DFT results

C10H11ClN2O2S (P-1) by r2SCAN+rVV10 -> N 2p orbital occupancy per atom 3.7, occupied N 2p band center relative to the valence band maximum -6.44 eV, S 3p orbital occupancy per atom 4.4, occupied S 3p band center relative to the valence band maximum -1.40 eV, Cl 3p orbital occupancy per atom 5.1, occupied Cl 3p band center relative to the valence band maximum -3.46 eV
Zn2SiO5 (Imm2), T = 300 K by DFT-r2SCAN -> phonon thermal conductivity in the a direction inside one 100 nm grain 3.7 W/m·K, lattice thermal conductivity along the b axis within a single 100 nm grain 3.4 W/m·K, lattice contribution to the thermal conductivity along c within one grain of size 100 nm 3.8 W/m·K
K4SeS5 (Cm) by TM -> hole effective mass m_h* harmonically averaged over directions 2.163 m_e
BiHgLiF6 (P3) by mBJ -> calculated lowest direct bandgap 5.663 eV
Ga4BeIr5 (P4/mmm) by DFT-r2SCAN -> electronic density of states at the Fermi level N(E_F) 0.15 per eV per atom
MoSeF7 (P3m1) by r2SCAN+U+rVV10 -> calculated E_g (direct) 1.88 eV
M-type LuTaO4 (C2/c), interstitial O, in the growth that favours it most by r2SCAN with HSE06 band edges (remark: further charges may be stable) -> E_form (E_F at midgap) 2.71 eV
Al3EuSrO7 (Cmm2) by DFT-r2SCAN -> Eu 5d orbital occupancy per atom 1.1, occupied Eu 5d band center relative to the valence band maximum -2.35 eV, Eu 4f orbital occupancy per atom 6.2, occupied Eu 4f band center relative to the valence band maximum -0.75 eV, Al 3p orbital occupancy per atom 0.7, occupied Al 3p band center relative to the valence band maximum -3.02 eV
Mn2NdSi2 (I4/mmm), Nd 3d core level, reference: fcc neodymium, in space group 225 by DFT-r2SCAN -> core-electron binding energy shift (ΔCEBE) 0.40 eV, initial-state BE shift -0.07 eV, screening contribution to the core-level shift 0.47 eV
Ag2Mg (I4/mmm) by DFT-r2SCAN -> plasma frequency 8.61 eV, Fermi-surface rms average of v_F 13.2 ×10⁵ m/s, ρλ 8.91 ×10⁻¹⁶ Ω m², lowest Drude plasma frequency 8.38 eV, maximum Drude plasma frequency 9.07 eV, ρ × λ (best axis) 8.01 ×10⁻¹⁶ Ω m²
amorphous hafnium yttrium oxynitride (Y/(Hf+Y) = 0.22, N/(N+O) = 0.47) by r2SCAN+rVV10 (remark: a learned potential made the glass; this method failed its lab check; its conductivities tend to be low) -> κ_AF at 100 K 0.411 W/m·K, κ_AF at 150 K 0.549 W/m·K, κ_AF at 200 K 0.653 W/m·K, κ_AF at 250 K 0.729 W/m·K, κ_AF at 400 K 0.851 W/m·K, κ_AF at 500 K 0.888 W/m·K
V2TiSr3O9 (C2) by r2SCAN+U and HSE06 -> frequency of the strongest IR mode 256 cm⁻¹, band strength A of the most intense IR absorption 5570 km/mol, infrared intensity sum 29054 km/mol, highest polar longitudinal optical phonon frequency 826 cm⁻¹
Cd3TeSe2 (Fdd2) by r2SCAN+rVV10 -> conduction-band effective mass 0.10 m_e
CsSb2F7 (C2/c) by DFT-r2SCAN -> Cs 5p orbital occupancy per atom 6.0, occupied Cs 5p band center relative to the valence band maximum -5.42 eV, Sb 5s orbital occupancy per atom 1.6, occupied Sb 5s band center relative to the valence band maximum -4.97 eV, Sb 5p orbital occupancy per atom 1.2, occupied Sb 5p band center relative to the valence band maximum -3.38 eV
CaNiAuSi2 (I-4m2) by PET-OMat-S (machine-learned potential) (remark: without LO-TO splitting) -> ω_max(Γ) 403 cm⁻¹
Cs3CeY2Se6 (C2/m) by r2SCAN+rVV10 -> shortest Y–Se bond length 2.90 Å, shortest Ce–Se bond length 2.98 Å, shortest Cs–Se bond length 3.54 Å
O (P3221) by r2SCAN+D3(BJ) -> lowest optical phonon frequency at Γ (imaginary shown as negative) 25.34 cm⁻¹
Fe21V2B6 (Fm-3m) by DFT-r2SCAN -> formation energy per atom -0.18 eV per atom
CdSb2 (Pna21) by GAM -> formation energy per atom -0.01 eV per atom
Ru4Nb5Ta (C2/m) by DFT-r2SCAN -> stiffness matrix element C11 360 GPa, stiffness matrix element C12 182 GPa, stiffness matrix element C13 183 GPa, stiffness matrix element C22 348 GPa, stiffness matrix element C23 192 GPa, stiffness matrix element C33 339 GPa
NpTl4O5 (I4/m) by r2SCAN+rVV10 -> maximum atomic magnetic moment μ_max 1.00 Bohr magnetons, saturation magnetization 0.00 T, ferromagnetic stabilization energy relative to the lowest competing magnetic order -4 meV per magnetic atom
YSbF8 (P21/m), electrons in the conduction band by HSE06 with spin–orbit coupling -> thermopower S with 1e+18 carriers/cm³ at 600 K -569 uV/K, thermopower S with 1e+19 carriers/cm³ at 600 K -372 uV/K, thermopower S with 1e+20 carriers/cm³ at 600 K -185 uV/K, thermopower S with 1e+21 carriers/cm³ at 600 K -55 uV/K
monoclinic ZrO2 (P21/c), Ge on Zr's site next to Mg on Zr's site by DFT-r2SCAN (remark: the host may rearrange around Ge_Zr–Mg_Zr(0)) -> metastable transition level ε(0/-) measured from the VBM 0.93 eV
SnIr2Mg4Ge (P-6m2), 193Ir Mössbauer spectrum by DFT-r2SCAN -> average isomer shift relative to Ir metal 0.15 mm/s
Ag2BaSnSe4 (001) (I222) on a BaTiF6 (10-10) (R-3m) substrate by r2SCAN+rVV10 -> work of interfacial separation 0.466 J/m2, d_min (film–substrate) 2.74 Å, dipole potential step across the interface 0.193 eV
In5Pd2Sc4 (P2/m), (10-3)-oriented surface by DFT-r2SCAN -> surface formation energy 1.16 J/m2
ZnRuCo2N (P4/mmm) by DFT-r2SCAN -> N 2p orbital occupancy per atom 4.2, DOS-weighted average of E − E_F over occupied N 2p states -7.47 eV
AgAsSe2 (P3m1) by DFT-HSE06 -> calculated E_g (direct) 0.63 eV, calculated energy gap including spin-orbit interaction 0.36 eV, calculated minimum vertical band gap in the presence of SOC 0.36 eV; vs experiment: AgAsSe2 (rocksalt (B1), Fm-3m): band gap = 0.9 eV
PtSrSb (I41md) by r2SCAN+rVV10 -> Re(ε) at 633 nm -2.6, Im(ε) at 633 nm 14
Ga2CuNiLa (P4/nmm) by DFT-r2SCAN -> colour parameter L* 79, CIE 1976 a* coordinate 0.00, color parameter b* 6, C* (CIELAB color) 6
InMgCuF6 (P42nm) by DFT-r2SCAN -> elastic shear modulus 22.9 GPa, E-modulus 62.9 GPa, Poisson's ratio (μ) 0.38, mass per unit volume 4.61 g cm⁻³, K 81.9 GPa, A^U 1.6
Pb3Mg2S4Se (Imm2) by DFT-HSE06 -> calculated lowest direct bandgap 1.356 eV